With r²SCAN, we obtain for SnRh2 (Pnma) a B_0 of 198 GPa.
Calculations on NiTi2B2 (P4/mbm) with r²SCAN yield a bare conduction-electron plasma energy E_p of 2.75 eV, a smallest principal value of unscreened ħω_p of 2.42 eV, a lowest plasmon energy of 19.85 eV, a solar absorptivity of the opaque material of 46 %, a luminous transmittance of a 10 nm thick film of 17 % and a width of the hyperbolic region of 0.00 eV.
Calculations on CuSr2Te2F2 (P-4m2) with r²SCAN yield a volume-normalised absorption cross-section of a small spherical particle in water over 400–700 nm of 2.4 μm²/μm³ and a volume-normalised absorption cross-section of a small spherical particle in water over 700–1350 nm of 21 μm²/μm³.
Calculations on BeCd2MgSSe3 (Pm) with PBEsol yield a transverse elastic wave velocity in the polycrystal of 2.030 km s⁻¹ and a Debye temperature from elastic constants of 236.5 K.
Calculations on AuSrBa2 (Pnna) with r²SCAN yield a magnitude of e²qQ/h at the Sr site of 40.7 MHz and a highest nuclear quadrupole resonance frequency of strontium of 6.76 MHz.
With vdW-DF-cx, we obtain for TiCl4 (P2_1/c) a calculated smallest direct gap of 3.40 eV.
Calculations on CoSi2(110) deposited on KZnF3(100) with r2SCAN+rVV10 (remark: this method failed a lab check: work of separation) yield a W_sep of 0.707 J m-2.
Calculations on a N substitutional on O neighboring H in an interstitial position in hexagonal La2O3 with PBE0 yield a pair binding energy (positive = bound) for (N_{O}–H_{i})⁰ formed from N_{O}¹⁻ + H_{i}¹⁺ of 1.51 eV and a pair binding energy (positive = bound) for (N_{O}–H_{i})²⁻ formed from N_{O}¹⁻ + H_{i}¹⁻ of -0.04 eV.
Calculations on SrCa3Pt2Pd (R3m) with PBEsol yield an E_form of -0.7 eV/atom.
Calculations on MgV2O5 (Cmcm) (at 6 GPa) with r²SCAN yield a highest spin magnetic moment among all atomic sites of 1.016 Bohr magnetons.
Calculations on W7VAlCa7Sr16O48 (P1) with r2SCANh yield a cell volume per atom of 13 A^3/atom.
Calculations on Si2CN4 (Aea2) (+1% uniaxial strain along [010]) with WC (remark: doubtful) yield a hole effective mass m_h* harmonically averaged over directions of 2.198 m_e.
With HSE06, we obtain for CrAgLiO4 (I-4) an E_form of -1.4 eV/atom.
With DD-RSH-CAM, we obtain for a Br antisite on the Se site in Ba2AsSe3Br (Pnma) (8d site (0.21, 0.0, 0.42)) a (1+/0) donor level above the valence band of 1.41 eV, a (1+/0) donor level below the conduction band of 1.76 eV, a (0/1-) acceptor level above the valence band of 1.94 eV and a (0/1-) acceptor level below the conduction band of 1.23 eV.
Calculations on Sm2MoMn3Ge4 (C222) with r²SCAN yield a cell volume per atom of 19 A^3/atom.
Calculations on Ga3AlMg4Ba4 (I4mm) with PET-OMAD-S (machine-learned potential) yield a B_0 of 24 GPa.